DFT results

formula & space group & system & method & remark & result & experiment \\
\hline
MoCo2Ge3 & Pmc21 & - & r²SCAN & - & closest Co–Ge contact distance 2.33 Å; closest Mo–Ge contact distance 2.53 Å & - \\
ordered Ba$_{0.5}$Sr$_{0.5}$MoO$_{4}$ & I$\bar{4}$m2, #119 & - & r²SCAN & - & stiffness matrix element C$_{11}$ 112 GPa; stiffness matrix element C$_{12}$ 20.5 GPa; stiffness matrix element C$_{13}$ 35.5 GPa; stiffness matrix element C$_{33}$ 143 GPa; stiffness matrix element C$_{44}$ 17.9 GPa; stiffness matrix element C$_{66}$ 2.2 GPa & - \\
Sr$_{7}$H$_{12}$Cl$_{2}$ & P$\bar{6}$, #174 & - & r²SCAN & signs depend on the cell's orientation & ionic contribution to the clamped EO tensor element r$_{11}$ -0.06 pm/V; ionic contribution to the clamped EO tensor element r$_{22}$ 0.05 pm/V & - \\
CsKNp$_{2}$O$_{7}$ & P4/mmm, #123 & - & HSE06 & - & theoretical energy gap 3.2 eV & - \\
Ti$_{2}$PtCuGa$_{2}$ & P$\bar{6}$m2, #187 & - & r²SCAN & - & Cu quadrupolar coupling magnitude 15.3 MHz; highest NQR transition frequency for Cu 7.67 MHz & - \\
Ti3Ni2Pd2As4 & Pm & - & r²SCAN & - & stiffness matrix element C$_{46}$ -1.1 GPa & - \\
MoCrCo$_{2}$ & P4/mmm, #123 & - & r²SCAN & - & site-resolved magnetic moment (Mo) -0.42 Bohr magnetons; site-resolved magnetic moment (Cr) 1.86 Bohr magnetons & - \\
Sr$_{3}$Ge$_{2}$B$_{6}$O$_{16}$ & P$\bar{1}$, #2 & germanium-site antimony & r2SCAN with HSE06 band edges & - & transition level ε(0/1-) measured from the VBM 3.58 eV; transition level ε(0/1-) measured down from the CBM 3.03 eV & - \\
ordered Hf$_{0.25}$Zr$_{0.75}$O$_{2}$ (102) & P$\bar{1}$, #2 & terminated by 4 O over 2 O & r²SCAN & - & γ$_{surf}$ 1.5 J/m2 & - \\
Ag$_{2}$Te$_{4}$O$_{11}$ & P$\bar{1}$, #2 & conduction electrons & r2SCAN + spin-orbit coupling & - & thermoelectric power at room temperature and a carrier density of 1e+18 cm⁻³ -510 μV K⁻¹; thermoelectric power at room temperature and a carrier density of 1e+19 cm⁻³ -315 μV K⁻¹; thermoelectric power at room temperature and a carrier density of 1e+20 cm⁻³ -151 μV K⁻¹; thermoelectric power at room temperature and a carrier density of 1e+21 cm⁻³ -65 μV K⁻¹ & - \\
Be3N2 & P63/mmc & - & rev-vdW-DF2 & - & heat of formation -1.2 eV atom⁻¹ & formation enthalpy -571.1 kJ/mol, or -1.184 eV/atom (hexagonal, 298.15 K) \\
K$_{2}$PdH$_{2}$F$_{8}$ & P2$_{1}$/c, #14 & - & r²SCAN & - & potassium 3p occupation number per atom 6.0; normalized first moment of the occupied K 3p projected density of states about the VBM -10.03 eV; palladium 4d occupation number per atom 7.5; normalized first moment of the occupied Pd 4d projected density of states about the VBM -3.35 eV; hydrogen 1s occupation number per atom 0.3; normalized first moment of the occupied H 1s projected density of states about the VBM -6.50 eV & - \\